vdW-DF-cx predicts that La2Zr2BiSb (Fmm2) has a unit-cell volume (Z = 4) of 674.1 Å³ and a volume per atom of 28.09 Å³.
BLYP gives Au2Al (Fm-3m) a unit-cell volume of 244.9 Å³, a number of atoms in the cell of 12 and a volume per atom of 20.41 Å³.
MS2 predicts that KB3O5 (P21/c) has a unit-cell volume of 1307 Å³ and a number of formula units Z of 12.
r2SCAN gives full-Heusler Co2FeAl a unit-cell volume of 181.1 Å³ and a number of formula units Z of 4.
MACE-MPA-0 (machine-learned potential) predicts that cubic Sr2IrNiO6 has a unit-cell volume (40 atoms) of 508.1 Å³.
r2SCAN+rVV10 gives LaThN2I (P21/m) a unit-cell volume (10 atoms) of 255.6 Å³.
LDA gives Au5Sn (R32) a unit-cell volume (hexagonal axes, Z = 3) of 312.9 Å³.
PBE gives AgPO3 (P4122) a unit-cell volume of 515.0 Å³ and a number of atoms in the cell of 20.
r2SCAN predicts that EuMgNiH4 (P213) has a unit-cell volume (Z = 4) of 311.6 Å³.
HSE06 predicts that HgZn3S2Se2 (Cmm2) has a unit-cell volume of 366.9 Å³ and a number of formula units Z of 2.
r2SCAN+rVV10 predicts that Ta5B6 (Cmmm) has a unit-cell volume of 232.8 Å³, a number of formula units Z of 2 and a volume per atom of 10.58 Å³.
r2SCAN gives NaCl a unit-cell volume (8 atoms) of 175.0 Å³ and a volume per atom of 21.87 Å³.
PET-OMat-S (machine-learned potential) predicts that Ba4Zn2N2SbAs (Pm) has a unit-cell volume (10 atoms) of 283.1 Å³.
r2SCAN gives Ru2ZnB2 (Cmmm) a unit-cell volume (Z = 2) of 105.0 Å³ and a volume per atom of 10.50 Å³.
PET-MAD-S 1.6 (machine-learned potential) predicts that ZrPtGe (F-43m) has a unit-cell volume (Z = 4) of 235.3 Å³.
LDA predicts that CdHg4Te5 (I-4) has a unit-cell volume of 652.4 Å³ and a number of formula units Z of 2.
AM05 gives face-centered cubic Zr a unit-cell volume (4 atoms) of 89.16 Å³.
SevenNet-0 (machine-learned potential) predicts that Nb4CuAl (I422) has a unit-cell volume of 200.8 Å³ and a number of atoms in the cell of 12.
PBE gives AlAs a unit-cell volume of 188.1 Å³ and a number of formula units Z of 4.
r2SCAN predicts that KMnOSe (P4/nmm) (remark: not the ground state) has a unit-cell volume (8 atoms) of 175.5 Å³.
rev-vdW-DF2 predicts that PdSe2 (Pbca) has a unit-cell volume (12 atoms) of 241.4 Å³ and a volume per atom of 20.12 Å³.
PBEsol predicts that Ag has a unit-cell volume (4 atoms) of 66.68 Å³.
PBEsol predicts that NbRu2Zn (Fm-3m) has a unit-cell volume of 228.3 Å³, a number of formula units Z of 4 and a volume per atom of 14.27 Å³.
HSE06 predicts that Ag2CuSbS4 (I-4) has a unit-cell volume (16 atoms) of 364.8 Å³.